Calculated properties

CrMoN2 [P4/mmm, tetragonal] | MGGAC (remark: another spin order may be lower) | total spin moment: 3.04 μB/formula unit
Gd3O16V4Y [C222, orthorhombic] | r²SCAN (remark: the magnetic order is undecided) | total spin moment per formula unit: 7.00 μB
Lu2Pt [Pnma, orthorhombic] | r²SCAN | magnetic moment: 0.00 μB/formula unit
Mn3Sn [P63/mmc, hexagonal] | HSE (remark: other calculations of this phase find no net moment) | net magnetisation: 10.56 μB per formula unit
AgErSn [F-43m, cubic] | GGA-PBEsol (remark: another spin order may be lower) | net magnetic moment: 2.64 μB per formula unit
InMn2N [P63/mmc, hexagonal] | v2-sregTM (remark: not the ground state) | total magnetic moment: 3.87 μB per formula unit
AgNiPt4 [P4/mmm, tetragonal] | LDA | total spin moment per formula unit: 1.24 μB
HgLiO4V [P-421m, tetragonal] | r²SCAN+U | net moment: 0.00 μB/formula unit